Computed values

formula  space group  case  theory  CBM effective mass [m0]  observed
1T-HfS2  P-3m1  -  r2SCAN meta-GGA  0.61  -
triclinic CuRe2(NH3)4O8  P-1  -  r²SCAN+rVV10  5.10  -
rutile SnO2  P42/mnm  -1.5% equibiaxial strain in (100)  HSE06 hybrid DFT  0.24  unstrained SnO2 (P42/mnm): electron mass = 0.3 m_e (density-of-states)
triclinic AsS2  P-1  -  r²SCAN+rVV10  0.73  -
monoclinic Ga2S2Te  Cc  -  r²SCAN+SOC  0.31  -
AgCd2GaS4  Pmn21  -  PBEsol+D3(BJ)  0.13  -
triclinic Lu6In2S7O5  P1  -  r2SCAN meta-GGA  0.57  -
monoclinic K2PdBr4Cl2  C2/m  -  r²SCAN+rVV10  0.65  -
Cs3TaTe2S2  Fmm2  -  r²SCAN+rVV10  1.00  -
orthorhombic BaSmCuTeSe2  Cmcm  -  r²SCAN+rVV10  0.60  -
orthorhombic ScTaIr2Sb2  Pmn21  -  DFT (PBEsol)  0.59  -
C6Cl8O4  P-1  at 3 GPa  DFT-LDA  4.31  -
orthorhombic RaVS3  Cmc21  -  r2SCAN meta-GGA  3.90  -
monoclinic Rb3Pb2USe6  C2/m  -  r²SCAN+rVV10  13.00  -
monoclinic SrGa2P2  P2/m  -  r2SCAN meta-GGA  0.34  -
orthorhombic SrCuN  Pnma  -  r2SCAN meta-GGA  0.30  -